{"compound": "Tb2Fe12P7", "space_group": "Pm", "method": "DFT-r2SCAN", "resistivity times mean free path along worst axis [×10⁻¹⁶ Ω m²]": 61.0, "spin polarisation of current [%]": 10}
{"compound": "Ba(ClO3)2·H2O", "space_group": "C2/c", "method": "DFT-r2SCAN", "gap slope with pressure [meV/GPa]": -27.9, "theoretical gap slope with log volume [eV]": 0.96, "theoretical least direct gap slope with log volume [eV]": 1.14, "hydrostatic bulk modulus [GPa]": 34.3}
{"compound": "RhNi3Pt", "space_group": "Cm", "method": "PBEsol+DMFT", "largest lasting moment of a d shell in the paramagnet [μB]": 0.291, "largest instantaneous moment of a d shell [μB]": 1.259, "mass enhancement of the quasiparticles": 1.726}
{"compound": "YCuSnTe3", "space_group": "Pnma", "method": "r2SCAN+rVV10", "electron density of states mass [m_e]": 1.3, "effective density of conduction states at 300 K [per cm³]": 3.6e+19, "distance to the next conduction band [eV]": 0.00, "hole mass [m_e]": 0.59, "hole density of states mass [m_e]": 1.8, "effective density of valence states at 300 K [per cm³]": 5.8e+19}
{"compound": "YCo2GaC", "space_group": "Cmcm", "method": "DFT-r2SCAN", "field gradient Vzz (Ga) [×10²¹ V/m²]": 6.14, "field gradient's asymmetry (Ga)": 0.21, "quadrupole coupling size (Ga) [MHz]": 25.4, "highest NQR line (Ga) [MHz]": 12.8, "field gradient Vzz (C) [×10²¹ V/m²]": -2.73, "field gradient's asymmetry (C)": 0.33}
{"compound": "(010) NbFeGe surface", "space_group": "Pnma", "system": "7.6 Å thick layer", "method": "DFT-r2SCAN", "net moment [μB per atom]": 0.72}
{"compound": "Fr3OsO4", "space_group": "I4/mmm", "method": "DFT-r2SCAN", "nearest neighbours (Os–O) [Å]": 1.84, "nearest neighbours (Fr–O) [Å]": 3.09}
{"compound": "Na3BN2", "space_group": "P21/c", "method": "DFT-r2SCAN", "rms displacement at 298 K (N, a) [Å]": 0.103, "rms displacement at 298 K (N, b) [Å]": 0.109, "rms displacement at 298 K (N, c) [Å]": 0.119}
{"compound": "cubic lead zirconium oxide", "method": "DFT-r2SCAN", "electron density of states mass [m_e]": 0.64, "effective density of conduction states at 300 K [per cm³]": 1.3e+19, "distance to the next conduction band [eV]": 1.34, "hole mass [m_e]": 1.7, "hole density of states mass [m_e]": 8.3, "effective density of valence states at 300 K [per cm³]": 6e+20}
{"compound": "Tl3PaPu2Se6", "space_group": "C2/m", "method": "r2SCAN+rVV10", "theoretical band gap [eV]": 0.00}
{"compound": "xenon dibromide", "space_group": "Pmma", "method": "r2SCAN+rVV10", "density [g/cm³]": 3.73, "cohesive energy [eV/atom]": 1.02}
{"compound": "GaTiN2", "space_group": "R3m", "method": "DFT-r2SCAN", "density [g/cm³]": 5.79, "energy above competing phases [meV/atom]": 97, "cohesive energy [eV/atom]": 5.48, "states at Fermi level [per eV per atom]": 0.23}